DFT results

crystal  space group  functional  result
tetragonal Mn2Hf2CSi2  No. 139  PET-OMat-S (machine-learned potential)  cell volume V (Z = 2) 191.9 Å³; volume per atom 13.71 Å³
YAl2Ge2  P-3m1  r2SCAN  cell volume V 103.6 Å³; number of atoms in the cell 5